We ran r²SCAN, of the electrons alone, at long wavelengths on NdThTaSiO8 in C2 and found that its birefringence Δn is 0.050 and its optical refractive index is 2.033. We ran DFT (r2SCAN) on X2-Lu2SiO5 in C2/c and found that its lattice contribution to the thermal conductivity at 300 K, maximized over direction (Boltzmann equation, r2SCAN functional) is 3.71 W m-1 K-1. When YTa2CrC4 in Cmcm is calculated with DFT (r2SCAN), the yttrium 4d density of states at the Fermi energy per eV per yttrium atom is 0.16, the tantalum 5d density of states at the Fermi energy per eV per tantalum atom is 0.33, the chromium 3d density of states at the Fermi energy per eV per chromium atom is 0.57 and the carbon 2p density of states at the Fermi energy per eV per carbon atom is 0.13. We ran r²SCAN + SOC on Sr2Ca2Bi2Se in I4/mmm (remark: The undoped crystal's own electrons and holes change the coefficient by 10 μV/K or more up to 10¹⁸ per cm³ at 900 K, and the second set's often at heavier doping and lower temperature too. Those values hang on the gap, and on giving electrons and holes the same relaxation time. r2SCAN usually makes a gap too narrow. HSE06 gives these bands a gap of 0.48 eV) and found that its ni at 300 K is 4e+13 per cm³, its ni at 600 K is 5.1e+16 per cm³ and its ni at 900 K is 8.7e+17 per cm³. We ran DFT (r2SCAN) on Ti4NbPd3 in P4/mmm and found that its ρλ figure of merit along the worst transport axis is 27.8 ×10⁻¹⁶ Ω m². We ran PET-OMat-S (machine-learned potential) on Mn2AlSi in I4mm and found that its lowest ω_opt(Γ) (< 0 if imaginary) is 167.9 cm-1. When La3Mg3In8 in Immm is calculated with DFT (r2SCAN), the intensity reflection coefficient at 450 nm is 61 %, the intensity reflection coefficient at 550 nm is 60 %, the intensity reflection coefficient at 633 nm is 61 % and the intensity reflection coefficient at 650 nm is 60 %. When tetragonal GeP in I4mm is calculated with DFT (r2SCAN), the CIE L* is 75, the CIELAB a* is 6, the b* coordinate in CIELAB colour space is -8 and the chroma in the CIE L*a*b* colour space is 10. When Cu2WSe4 in P-42m is calculated with r²SCAN+rVV10, the atomic volume is 24 A^3/atom. We ran r²SCAN+rVV10 on SnH2F2 in P2_1 and found that its in-plane me* is 0.78 m_e, its density of states effective mass for electrons is 0.85 m_e, its effective conduction band density of states (300 K) is 2e+19 per cm³, its splitting between the lowest and second-lowest conduction bands is 0.22 eV, its hole effective mass is 1.5 m_e and its in-plane hole effective mass is 1.6 m_e. When the HfFeRhGa (111) surface in F-43m (terminated by a half-occupied layer of Fe over Hf) is calculated with DFT (r2SCAN), the work function φ is 3.6 eV. When Y4In3Al in P4/mmm is calculated with DFT (r2SCAN), the yttrium 4d density of states at the Fermi energy per eV per yttrium atom is 0.58, the indium 5s density of states at the Fermi energy per eV per indium atom is 0.049, the indium 5p density of states at the Fermi energy per eV per indium atom is 0.17 and the aluminum 3p density of states at the Fermi energy per eV per aluminum atom is 0.15. When Nb7Mo in I4/mmm is calculated with GFN1-xTB (tight binding), the elastic stiffness constant C44 is 47.65 GPa and the Poisson's ratio νH in the Hill approximation is 0.334. When CaUZr22O24N16 in Pm is calculated with r²SCANh, the formation energy is -2.9 eV/atom. We ran r²SCAN+U on La4Cu3MoO12 in P2_1/m and found that its electric field gradient Vzz at Mo is -8.30 ×10²¹ V/m², its Mo-site field-gradient asymmetry parameter is 0.14, its magnitude of the Mo quadrupole coupling constant is 4.41 MHz and its Mo NQR frequency ν_NQR (highest line) is 1.32 MHz. We ran DFT (r2SCAN) on Ti2V11 in R-3m and found that its Fermi-level density of states is 1.06 per eV per atom. When Cu2Au8Zn3 in Cmmm is calculated with DFT (r2SCAN), the unscreened plasma frequency is 6.99 eV, the root-mean-square Fermi velocity is 11.2 ×10⁵ m/s, the ρλ is 11.7 ×10⁻¹⁶ Ω m², the lowest Drude plasma frequency is 6.52 eV, the highest plasma frequency ωp in any direction is 7.35 eV and the resistivity × MFP along the best axis is 10.6 ×10⁻¹⁶ Ω m². When RbNp2Cl7 in Cmmm is calculated with r²SCAN+rVV10, the effective density of states in the valence band at 300 K is 5e+20 per cm³, the energy offset ΔE to the next same-spin valence band is 0.01 eV and the energy separation between the spin-up and spin-down valence-band maxima is 2.21 eV. We ran PET-OMAD-S+D3(BJ) (machine-learned potential) on CsKNa2Se2 in P4mm and found that its elastic stiffness constant C44 is 8.02 GPa, its Poisson's ratio νH in the Hill approximation is 0.307, its longitudinal sound speed in the polycrystalline material is 3.249 km/s, its isotropic aggregate VS is 1.716 km/s and its Debye temperature ΘD from the average sound velocity is 186.3 K. When Rb2CuBr3Cl in Amm2 is calculated with DFT (PBEsol) (remark: not the ground state), the Debye temperature ΘD from the average sound velocity is 139.4 K. When Sr6Mg23 in Fm-3m is calculated with DFT (r2SCAN), the vibrational Helmholtz energy A_vib at 50 K is 28 meV/atom, the vibrational Helmholtz energy A_vib at 100 K is 24 meV/atom, the vibrational Helmholtz energy A_vib at 200 K is 4 meV/atom, the vibrational Helmholtz energy A_vib at 298 K is -27 meV/atom, the vibrational Helmholtz energy A_vib at 600 K is -165 meV/atom and the vibrational Helmholtz energy A_vib at 1000 K is -409 meV/atom. When In2O3-Ga2O3-ZnO glass (molar ratio 44.3:29.6:26.1) is calculated with DFT (r2SCAN) (remark: a learned potential made the glass), the static dielectric constant ε0 is 14.126. We ran PET-MAD-S 1.6 (machine-learned potential) on PbSn4SeTe4 in I4/mmm and found that its lowest ω_opt(Γ) (< 0 if imaginary) is -31.82 cm-1. We ran r²SCAN+rVV10 on cubic ZrN (100) on a monoclinic HfO2 (11-1) substrate (remark: this method failed a lab check: work of separation) and found that its interfacial work of separation is 1.34 J/m².